DFT results

## SrAl2H2 in No. 164
r2SCAN results
net moment per formula unit: 0.00 μB

## Sr7Cu16SnO24 in Pmm2
r2SCANh results
net moment per formula unit: 0.00 μB

## MnZnSi in I4/mmm
HSE06 results
remark: doubtful; another spin order may be lower
net moment per formula unit: 3.60 μB

## AsSeS in No. 12
r2SCAN+rVV10 results
net moment per formula unit: 0.00 μB

## Mn2CoGa in No. 123
r2SCAN+SOC results
net moment per formula unit: 8.08 μB

## LaOs4Sb12 in No. 204
vdW-DF2 results
net moment per formula unit: 0.00 μB

## LiNiGe in P4/nmm
r2SCAN results
net moment per formula unit: 0.00 μB

## FePd2Ni in No. 10
WC results
remark: another spin order may be lower
net moment per formula unit: 4.39 μB

## PbGeClF3 in No. 156
r2SCAN+rVV10 results
net moment per formula unit: 0.00 μB

## Ni2N in P4/mmm
r2SCAN results
net moment per formula unit: 0.00 μB

## Eu2CN2Cl2 in No. 12
LDA+U results
net moment per formula unit: 14.0 μB

## BaCaTe4 in P4/nbm
PBE results
net moment per formula unit: 0.00 μB

## Y4In2N in No. 139
r2SCAN results
net moment per formula unit: 0.00 μB

## Y2ZrO5 in Cmc21
r2SCAN results
net moment per formula unit: 0.00 μB

## Li2VF6 in No. 136
r2SCAN results
remark: the magnetic order is undecided
net moment per formula unit: 1.00 μB

## Hf2ZrTa3Mn6 in No. 65
PBEsol+SOC results
remark: another spin order may be lower
net moment per formula unit: 1.30 μB

## YbAu2 in No. 139
r2SCAN results
net moment per formula unit: 0.00 μB

## Ag2SiTe2Se in No. 36
r2SCAN+rVV10 results
net moment per formula unit: 0.00 μB

## epsilon-CoSi
r2SCANh results
net moment per formula unit: 0.00 μB

## In2MnSnS4 in I-42m
LDA results
net moment per formula unit: 0.00 μB

## Al2RhV3O12 in No. 12
r2SCAN results
net moment per formula unit: 0.00 μB

## K2Mn3S4 in No. 21
PBEsol results
net moment per formula unit: 5.00 μB

## Sr2MgMoN4 in No. 82
r2SCAN results
net moment per formula unit: 0.00 μB

## CuMg2(PO4)2 in No. 2
r2SCAN+U results
net moment per formula unit: 1.00 μB